[DFT (PBEsol)] ordered Mo0.5W0.5V4 in P4/n, superlattice with a 2 + 2 repeat: cell volume per atom = 13.5 Å^3/atom
[r2SCAN meta-GGA] Fe3Ge2V2 in R3m (remark: signs depend on the cell's orientation): piezoelectric coefficient d15 = 7.4 pC/N, piezoelectric coefficient d22 = 8.1 pC/N, piezoelectric coefficient d31 = 2.5 pC/N, piezoelectric coefficient d33 = -4.7 pC/N
[r2SCAN+rVV10] Bi4Sb2Se4Te5 in P1: calculated largest energy gap near the Fermi level = 0.443 eV, calculated electronic gap between occupied and empty levels = 0.443 eV
[r2SCAN meta-GGA] Ag3Ge4MgSr2 in P-4m2: ħω_p (intraband, unscreened) = 4.43 eV, lowest of the three principal unscreened plasma energies = 3.15 eV, first (lowest) plasmon energy = 12.66 eV, Q_LSP (−ε′/ε″) at 633 nm = 0.79, fraction of incident sunlight absorbed by an opaque specimen = 39 %, daylight transmittance of a 10 nm film = 53 %